PBE gives TbIrSi$_3$ (I4mm, tetragonal) a volume of the unit cell of 173.2 Å³ and a number of formula units Z of 2.
r²SCAN gives TiV$_2$N (P4/nmm, tetragonal) a unit-cell volume (Z = 2) of 93.92 Å³.
r²SCAN+rVV10 gives Hg$_3$TeO$_6$ (Ia-3d, cubic) a cell volume of 2443 Å³ and a number of atoms in the cell of 160.
PBEsol+D3 predicts that tetragonal silicon(IV) sulfide (I-42d, tetragonal) (remark: doubtful: it relaxed to a cell whose proportions differ from the given one's by over 8%) has a unit cell volume of 247.2 Å³ and a number of formula units Z of 4.